Simulation summary

| compound | space group | case | theory | remark | result | lab value |
|---|---|---|---|---|---|---|
| Hf4Ti2Ge3C3 | C2/c | - | r2SCAN | - | computed E_g 0.00 eV | - |
| PaUO4 | I41/amd | - | HSE06 | - | computed E_g (direct) 0.61 eV | - |
| BaAg2SnF8 | P2/m, monoclinic | - | r2SCAN | - | electron polaron coupling constant α 4.52; polaron binding energy E_pol (electron) 152 meV; m*_pol (electron) 1.7 mₑ; hole–LO-phonon Fröhlich coupling α_h 17.2; effective longitudinal optical phonon frequency 31 meV | - |
| ordered CuGaSe1.5S0.5 | C2, monoclinic | Si_{Ga}, under the most favorable growth conditions for the defect | r2SCAN with HSE06 band edges | - | defect formation energy E^f for a mid-gap Fermi level 0.72 eV | - |
| Sr4CrTaO8 | Cmmm, orthorhombic | T = 300 K | r2SCAN+U | - | intragrain lattice thermal conductivity along a for a grain size of 100 nm 3.5 W/(m·K); grain-interior phonon thermal conductivity parallel to b at 100 nm grain size 2.6 W/(m·K); intragrain lattice thermal conductivity along c for a grain size of 100 nm 3.3 W/(m·K) | - |
| CaSb2O4 | C2/m | - | PBEsol | - | median of the optical transition energies 6.004 eV | - |
| α-GeS | - | - | PBE+D3 | D3 may have made this false | E_form -0.35 eV per atom | formation enthalpy -69 kJ/mol (orthorhombic) |
| C19H13CoNO5 | C2/c, monoclinic | - | r2SCAN+rVV10 | - | energy above the convex hull 227 meV/atom; atomisation energy per atom 5.37 eV per atom; crystallographic density D_x 1.80 g/cm^3 | - |
| LiTaF6 | Fm-3m, cubic | - | r2SCAN | - | computed E_g (direct) 6.95 eV; computed electronic band gap E_g with SOC included 6.79 eV | - |
| ZnSnF6(01-12)/zinc-blende BN(110) interface | - | - | r2SCAN+rVV10 with HSE06 band edges | - | valence band offset of the film with respect to the substrate -3.14 eV; conduction band offset of the film with respect to the substrate -2.60 eV | - |
| SnGeO3 | R-3, rhombohedral | - | HSE06 | - | optical permittivity ε_opt 3.72; refractive index (RI) 1.93; n_max − n_min 0.006; sub-bandgap reflectance 0.101; electronic polarisability 9.49 Å³ per formula unit | - |
| CaGa2As2(10-14) surface | R-3m, rhombohedral | Ga termination above CaAs2 | r2SCAN | - | perpendicular relaxation of the outermost gallium atoms away from the slab's central plane -0.54 Å | - |
| Cu4Au3Al4 | I4/mmm, tetragonal | - | r2SCAN | - | E_form -0.27 eV per atom | - |
| Ca2ZnGa3Al4 | P-4m2 | Cu substituting for Ga (4-fold site), 1 in 12 | HSE06 | - | substitution energy -0.08 eV | - |
| CaMg5Ta2O2N6 | Pm, monoclinic | - | r2SCAN | - | maximum electromechanical coupling coefficient k_t² 31.3 %; piezoelectric charge coefficient d_33 along the direction of its maximum 56.5 pC/N; highest longitudinal piezoelectric stress constant 6.08 C/m2; largest thin-film transverse piezoelectric coefficient e31,f 6.32 C/m2; maximum piezoelectric voltage constant g_33 120.2 mV m/N; (e31,f²/ε)_max 85.7 GPa | - |
| MnPaAsO6 | P-31c, trigonal | - | r2SCAN+U | - | maximum integrated spin magnetization within an atomic sphere 4.34 μB; average spin splitting in the highest 1 eV of occupied states 0.012 eV; average spin splitting in the lowest 1 eV of unoccupied states 0.004 eV; energy of the lowest competing magnetic order relative to the lowest altermagnetic order 1.0 meV per magnetic atom | - |
| Sr2AgGa5 | Cmcm, orthorhombic | - | r2SCAN | - | number of 4d electrons per silver atom in filled states 9.8; band center ε_4d − E_F of occupied Ag states -5.25 eV; number of 4s electrons per gallium atom in filled states 1.2; band center ε_4s − E_F of occupied Ga states -6.26 eV; number of 4p electrons per gallium atom in filled states 2.3; band center ε_4p − E_F of occupied Ga states -2.97 eV | - |
| CuGa4 | Cmmm | - | r2SCAN | - | atomic volume 17.1 Å3/atom | - |
| HfTiNbSn | P4mm | - | PBEsol | - | lowest Γ-point phonon frequency excluding acoustic modes (imaginary reported as negative) 126.4 cm^-1 | - |
| ordered TlIn0.5Al0.5F3 | R-3, rhombohedral | - | r2SCAN | - | hole effective mass m_h* in the (001) plane 2.6 mₑ; c-axis hole effective mass 1.7 mₑ | - |
| SrYPd4In2(0001) surface | P-6m2, hexagonal | Sr termination above Pd | r2SCAN | - | E_vac − E_F 2.50 eV | - |
| LiMnCrO4 | Imma, orthorhombic | - | r2SCAN+U | - | hole effective mass along the b axis 1.8 mₑ; a-axis hole mass m_h,a 3.9 mₑ | - |
| TaRuS4 | Amm2, orthorhombic | - | r2SCAN+rVV10 | - | energy per unit area required to peel a layer from the bulk 22.3 meV/Å^2; exfoliation energy E_exf 68 meV/atom; exfoliation energy E_exf referenced to a more stable stacking sequence 23.1 meV/Å^2; Fermi-level DOS of the isolated layer 0.31 per eV per atom; monolayer work function 5.19 eV | - |
| ahlfeldite (NiSeO3·2H2O) | - | - | r2SCAN+U | - | specific heat at constant volume at 298 K 0.711 J g⁻¹ K⁻¹ | - |